Task: estimate the PBE+U result for LiVTaO4 (P4322).
Answer: unit cell volume (Z = 4) 330.7 Å³

Task: estimate the MACE-MPA-0 (machine-learned potential) result for monoclinic GaInB₃As₅ (Cm).
Answer: unit cell volume 363.5 Å³ and number of atoms in the cell 20

Q: What does PET-MAD-S 1.6 (machine-learned potential) give for hexagonal Cr₂CO (P6̄m2)?
A: The cell volume (4 atoms) is 33.45 Å³.

Task: estimate the r²SCAN result for pyrochlore sodium antimonate.
Answer: unit-cell volume (Z = 16) 1080 Å³ and volume per atom 13.50 Å³

Q: What does r²SCAN give for orthorhombic BeSnP₂ (Pna2₁)?
A: The volume of the unit cell (Z = 4) is 317.8 Å³ and the volume per atom is 19.86 Å³.

Task: estimate the r²SCAN+rVV10 result for cubic arsenic trioxide (I4̄3m).
Answer: volume of the conventional unit cell 381.0 Å³ and number of formula units Z 2

Q: What does GGA-PBEsol give for tetragonal Cu₂HgSiSe₄ (I4̄2m)?
A: The conventional cell volume (Z = 2) is 352.7 Å³.

Task: estimate the SevenNet-l3i5 (machine-learned potential) result for orthorhombic ordered MoGe₀.₅Si₁.₅ (Amm2).
Answer: volume of the unit cell 169.4 Å³ and number of atoms in the cell 12

Q: What does r²SCAN give for cubic TiNiBe₂ (Fm3̄m)?
A: The cell volume V is 165.8 Å³, the number of formula units Z is 4 and the volume per atom is 10.36 Å³.

Q: What does r²SCAN give for TiVGeSi3 (C2)?
A: The unit cell volume is 164.1 Å³, the number of atoms in the cell is 12 and the volume per atom is 13.67 Å³.

Q: What does r²SCAN give for Ti15SiN16 (Im-3m)?
A: The cell volume (64 atoms) is 599.7 Å³ and the volume per atom is 9.370 Å³.

Q: What does MS0 give for tetragonal Rb₂LiOCl (P4/mmm)?
A: The unit cell volume (5 atoms) is 120.3 Å³ and the volume per atom is 24.05 Å³.

Q: What does r²SCAN+rVV10 give for triclinic NiBTe₃ (P1̄)?
A: The volume of the conventional unit cell (40 atoms) is 909.6 Å³.

Q: What does GGA-PBEsol give for silicon-II?
A: The unit cell volume (4 atoms) is 60.17 Å³ and the volume per atom is 15.04 Å³.

Q: What does r²SCAN+SOC give for rhombohedral W₂PtAl₃ (R3̄m)?
A: The conventional cell volume (hexagonal axes, Z = 3) is 262.8 Å³.

Q: What does GGA-PBE give for ScInO3 (R3c)?
A: The unit cell volume (hexagonal axes, 30 atoms) is 380.1 Å³.